Within r2SCAN meta-GGA, GaAl4N2As3 (I-4m2, tetragonal) is found to have a conventional cell volume (20 atoms) of 343.3 Å³ and a volume per atom of 17.16 Å³.
Within r2SCAN+U, Fe13O20 (P21/c, monoclinic) is found to have a conventional cell volume (Z = 2) of 668.6 Å³.
HgSnAs2 (I-42d, tetragonal) was studied in r2SCAN+rVV10, where its conventional cell volume equals 449.4 Å³ and its number of atoms in the cell equals 16.
Xe (P63/mmc) was studied in rVV10, where its conventional cell volume equals 108.6 Å³, its number of atoms in the cell equals 2 and its volume per atom equals 54.30 Å³.
copper(II) chloride (CuCl2) (Pnnm, orthorhombic) was studied in r2SCAN+rVV10, where its conventional cell volume (Z = 2) equals 126.8 Å³.
Within r2SCAN meta-GGA, MoIr3 (P63/mmc, hexagonal) is found to have a conventional cell volume (8 atoms) of 115.0 Å³.
Within DFT (PBEsol), ordered NaBr0.75I0.25 (Pm-3m, cubic) is found to have a conventional cell volume of 222.8 Å³, a number of atoms in the cell of 8 and a volume per atom of 27.86 Å³.
α-tungsten trioxide (P4/nmm, tetragonal) was studied in HSE06 hybrid DFT, where its conventional cell volume equals 111.0 Å³ and its number of atoms in the cell equals 8.
KLi2Cu2As2 (R-3m, rhombohedral) was studied in r2SCAN meta-GGA, where its conventional cell volume (hexagonal axes) equals 396.3 Å³ and its number of atoms in the cell equals 21.
Within r2SCAN meta-GGA, ilmenite magnesium metastannate is found to have a conventional cell volume (hexagonal axes) of 338.7 Å³, a number of atoms in the cell of 30 and a volume per atom of 11.29 Å³.
Within DFT-LDA, α-beryllium iodide (Ibam, orthorhombic) is found to have a conventional cell volume of 376.9 Å³ and a number of formula units Z of 4.
Na4CdAs2 (R-3m, rhombohedral) was studied in HSE06 hybrid DFT, where its conventional cell volume (hexagonal axes, Z = 3) equals 602.4 Å³ and its volume per atom equals 28.68 Å³.
Ga6AlN2As5 (Cm) was studied in r2SCAN meta-GGA, where its conventional cell volume (Z = 2) equals 529.2 Å³ and its volume per atom equals 18.90 Å³.
Pt16BiSb (C2/m, monoclinic) was studied in SOGGA11, where its conventional cell volume equals 572.9 Å³ and its number of atoms in the cell equals 36.
KBeVTe3 (P21/m, monoclinic) was studied in r2SCAN+rVV10, where its conventional cell volume equals 339.7 Å³ and its number of atoms in the cell equals 12.
Bi3TeS2 (P-3m1, trigonal) was studied in r2SCAN+D4, where its conventional cell volume (12 atoms) equals 361.4 Å³.